{"compound": "Cu3BiSe4", "space_group": "Pmn21", "method": "SevenNet-l3i5 (machine-learned potential)", "volume of the conventional unit cell (16 atoms) [Å³]": 382.6}
{"compound": "C11H14N2OS", "space_group": "P-1, triclinic", "method": "r2SCAN+rVV10", "unit-cell volume [Å³]": 524.9, "number of atoms in the cell": 58, "volume per atom [Å³]": 9.050}
{"compound": "Cs2CuMnCl6", "space_group": "I4/mmm", "method": "r²SCAN", "unit cell volume [Å³]": 525.2, "number of formula units Z": 2}
{"compound": "MnMo2Se4S2", "space_group": "Cc, monoclinic", "method": "r2SCAN+rVV10", "cell volume [Å³]": 708.1, "number of formula units Z": 4, "volume per atom [Å³]": 19.67}